Computed values

r2SCAN+rVV10 predicts that ordered RuTe1.5Se0.5 (Pm) (remark: metallic, and in good metals electrons carry most of the heat) has a Pugh ratio (K/G) of 1.67, a longitudinal wave velocity of 3.40 km s⁻¹, a shear wave velocity of 1.96 km s⁻¹, a Debye-averaged speed of sound of 2.18 km s⁻¹, a θ_Debye of 228 K and a minimum lattice thermal conductivity κ_min of 0.50 W/m·K.

DFT-r2SCAN predicts that V6MoFe5 (Immm) (remark: metallic, and in good metals electrons carry most of the heat) has a Pugh ratio (K/G) of 1.29, a longitudinal wave velocity of 5.79 km s⁻¹, a shear wave velocity of 3.57 km s⁻¹, a Debye-averaged speed of sound of 3.94 km s⁻¹, a θ_Debye of 500 K and a minimum lattice thermal conductivity κ_min of 1.3 W/m·K.